Q: What does DFT-r2SCAN give for Ga3InBa in I4mm, #107?
A: The distance to the convex hull is 30 meV per atom, the atomisation energy per atom is 3.07 eV/atom, the electronic density of states at the Fermi level N(EF) is 0.30 per eV per atom, the band value of the electronic specific heat coefficient is 3.60 mJ/(mol K²) and the density is 6.26 g cm⁻³.

Task: estimate the DFT-r2SCAN result for Fe4HfSc in F-43m, #216.
Answer: distance to the convex hull 0.0 meV per atom, atomisation energy per atom 5.06 eV/atom, electronic density of states at the Fermi level N(EF) 0.35 per eV per atom, band value of the electronic specific heat coefficient 4.92 mJ/(mol K²), density 8.54 g cm⁻³ and spin-orbit-corrected formation energy per atom -0.225 eV/atom

Q: What does DFT-r2SCAN give for Ni6CoW2 in C2/m, #12?
A: The distance to the convex hull is 97 meV per atom, the atomisation energy per atom is 5.36 eV/atom, the electronic density of states at the Fermi level N(EF) is 0.76 per eV per atom, the band value of the electronic specific heat coefficient is 16.20 mJ/(mol K²), the density is 12.44 g cm⁻³ and the spin-orbit-corrected formation energy per atom is 0.041 eV/atom.

Q: What does DFT-r2SCAN give for LaNi2Ir in R-3m?
A: The distance to the convex hull is 46 meV per atom, the atomisation energy per atom is 5.50 eV/atom, the electronic density of states at the Fermi level N(EF) is 0.34 per eV per atom, the band value of the electronic specific heat coefficient is 3.24 mJ/(mol K²), the density is 10.16 g cm⁻³ and the spin-orbit-corrected formation energy per atom is -0.416 eV/atom.

Task: estimate the DFT-r2SCAN result for PtY5S4 in I4/mmm, #139.
Answer: distance to the convex hull 38 meV per atom, atomisation energy per atom 5.86 eV/atom, electronic density of states at the Fermi level N(EF) 0.49 per eV per atom, band value of the electronic specific heat coefficient 11.5 mJ/(mol K²), density 5.81 g cm⁻³ and spin-orbit-corrected formation energy per atom -2.052 eV/atom

Q: What does DFT-r2SCAN give for cobalt monosulfide (CoS) in P6_3/m, #176?
A: The distance to the convex hull is 129 meV per atom, the atomisation energy per atom is 4.22 eV/atom, the electronic density of states at the Fermi level N(EF) is 0.36 per eV per atom, the band value of the electronic specific heat coefficient is 1.68 mJ/(mol K²) and the density is 4.06 g cm⁻³.
When CoS (P63/mmc) is measured, the cohesive energy is 805 kJ/mol (heats of formation). When CoS (amorphous) is measured, the density is 5.45 g/cm³.

Task: estimate the DFT-r2SCAN result for Pt2MgSc in P4/mmm, #123.
Answer: distance to the convex hull 0.0 meV per atom, atomisation energy per atom 5.41 eV/atom, electronic density of states at the Fermi level N(EF) 0.32 per eV per atom, band value of the electronic specific heat coefficient 3.00 mJ/(mol K²), density 11.48 g cm⁻³ and spin-orbit-corrected formation energy per atom -1.107 eV/atom

Q: What does r2SCAN+rVV10 give for Ca2Sb3 in Pnna, #52?
A: The distance to the convex hull is 0.0 meV per atom, the atomisation energy per atom is 3.44 eV/atom, the electronic density of states at the Fermi level N(EF) is 0.20 per eV per atom, the band value of the electronic specific heat coefficient is 2.35 mJ/(mol K²), the density is 5.07 g cm⁻³ and the spin-orbit-corrected formation energy per atom is -0.876 eV/atom.

Task: estimate the DFT-r2SCAN result for GaAu12Mg3 in P4/mmm, #123.
Answer: distance to the convex hull 43 meV per atom, atomisation energy per atom 3.36 eV/atom, electronic density of states at the Fermi level N(EF) 0.30 per eV per atom, band value of the electronic specific heat coefficient 11.4 mJ/(mol K²), density 15.05 g cm⁻³ and spin-orbit-corrected formation energy per atom -0.304 eV/atom

Task: estimate the r2SCAN+rVV10 result for Y7Cs2CBr18 in R-3, #148.
Answer: distance to the convex hull 5 meV per atom, atomisation energy per atom 4.40 eV/atom, electronic density of states at the Fermi level N(EF) 0.37 per eV per atom, band value of the electronic specific heat coefficient 24.4 mJ/(mol K²) and density 4.42 g cm⁻³

Task: estimate the DFT-r2SCAN result for IrCa2 in C2/m, #12.
Answer: distance to the convex hull 44 meV per atom, atomisation energy per atom 4.09 eV/atom, electronic density of states at the Fermi level N(EF) 0.28 per eV per atom, band value of the electronic specific heat coefficient 2.01 mJ/(mol K²), density 5.83 g cm⁻³ and spin-orbit-corrected formation energy per atom -0.306 eV/atom

Q: What does DFT-r2SCAN give for Ga3Pd12Cr in P4/mmm, #123?
A: The distance to the convex hull is 40 meV per atom, the atomisation energy per atom is 4.20 eV/atom, the electronic density of states at the Fermi level N(EF) is 0.79 per eV per atom, the band value of the electronic specific heat coefficient is 29.6 mJ/(mol K²) and the density is 10.88 g cm⁻³.

Q: What does DFT-r2SCAN give for Y3Rh3Si2 in Pnma?
A: The distance to the convex hull is 0.0 meV per atom, the atomisation energy per atom is 5.83 eV/atom, the electronic density of states at the Fermi level N(EF) is 0.50 per eV per atom, the band value of the electronic specific heat coefficient is 9.44 mJ/(mol K²) and the density is 6.83 g cm⁻³.

Task: estimate the DFT-r2SCAN result for Al5ZrY4 in P4/mmm, #123.
Answer: distance to the convex hull 72 meV per atom, atomisation energy per atom 4.43 eV/atom, electronic density of states at the Fermi level N(EF) 0.37 per eV per atom, band value of the electronic specific heat coefficient 8.7 mJ/(mol K²) and density 4.28 g cm⁻³

Task: estimate the r2SCAN+rVV10 result for MnCuCsSe3 in P2_1/m, #11.
Answer: distance to the convex hull 33 meV per atom, atomisation energy per atom 3.55 eV/atom, electronic density of states at the Fermi level N(EF) 0.50 per eV per atom, band value of the electronic specific heat coefficient 7.08 mJ/(mol K²) and density 5.36 g cm⁻³

Task: estimate the DFT-r2SCAN result for SrNi4In6 in I-42m.
Answer: distance to the convex hull 41 meV per atom, atomisation energy per atom 3.45 eV/atom, electronic density of states at the Fermi level N(EF) 0.49 per eV per atom, band value of the electronic specific heat coefficient 12.8 mJ/(mol K²) and density 7.76 g cm⁻³

Q: What does DFT-r2SCAN give for ThCr2Ge2 in I4/mmm?
A: The distance to the convex hull is 0.0 meV per atom, the atomisation energy per atom is 4.65 eV/atom, the electronic density of states at the Fermi level N(EF) is 0.32 per eV per atom, the band value of the electronic specific heat coefficient is 3.85 mJ/(mol K²), the density is 8.42 g cm⁻³ and the spin-orbit-corrected formation energy per atom is -0.518 eV/atom.

Q: What does DFT-r2SCAN give for Zr4C2BiP in P-6m2, #187?
A: The distance to the convex hull is 58 meV per atom, the atomisation energy per atom is 6.46 eV/atom, the electronic density of states at the Fermi level N(EF) is 0.46 per eV per atom, the band value of the electronic specific heat coefficient is 8.72 mJ/(mol K²), the density is 7.54 g cm⁻³ and the spin-orbit-corrected formation energy per atom is -0.996 eV/atom.

Task: estimate the DFT-r2SCAN result for PdVTi2 in P4/mmm, #123.
Answer: distance to the convex hull 0.0 meV per atom, atomisation energy per atom 4.88 eV/atom, electronic density of states at the Fermi level N(EF) 0.84 per eV per atom, band value of the electronic specific heat coefficient 7.88 mJ/(mol K²) and density 6.84 g cm⁻³

Q: What does DFT-r2SCAN give for MgLaSiH in P4/nmm, #129?
A: The distance to the convex hull is 0.0 meV per atom, the atomisation energy per atom is 3.81 eV/atom, the electronic density of states at the Fermi level N(EF) is 0.03 per eV per atom, the band value of the electronic specific heat coefficient is 0.28 mJ/(mol K²) and the density is 4.26 g cm⁻³.

Q: What does DFT-r2SCAN give for Pd2HfGa in P63/mmc?
A: The distance to the convex hull is 15 meV per atom, the atomisation energy per atom is 5.11 eV/atom, the electronic density of states at the Fermi level N(EF) is 0.54 per eV per atom, the band value of the electronic specific heat coefficient is 5.04 mJ/(mol K²), the density is 11.38 g cm⁻³ and the spin-orbit-corrected formation energy per atom is -0.763 eV/atom.

Task: estimate the DFT-r2SCAN result for AlAu6Cu2 in P4_2/mnm, #136.
Answer: distance to the convex hull 0.0 meV per atom, atomisation energy per atom 3.70 eV/atom, electronic density of states at the Fermi level N(EF) 0.29 per eV per atom, band value of the electronic specific heat coefficient 6.12 mJ/(mol K²), density 15.57 g cm⁻³ and spin-orbit-corrected formation energy per atom -0.160 eV/atom

Task: estimate the DFT-r2SCAN result for PdTi6C4 in Cmcm, #63.
Answer: distance to the convex hull 24 meV per atom, atomisation energy per atom 6.57 eV/atom, electronic density of states at the Fermi level N(EF) 0.35 per eV per atom, band value of the electronic specific heat coefficient 9.1 mJ/(mol K²) and density 5.57 g cm⁻³

Q: What does DFT-r2SCAN give for Sn7Ni2Y3 in Cmmm, #65?
A: The distance to the convex hull is 55 meV per atom, the atomisation energy per atom is 4.22 eV/atom, the electronic density of states at the Fermi level N(EF) is 0.30 per eV per atom, the band value of the electronic specific heat coefficient is 8.4 mJ/(mol K²), the density is 7.27 g cm⁻³ and the spin-orbit-corrected formation energy per atom is -0.507 eV/atom.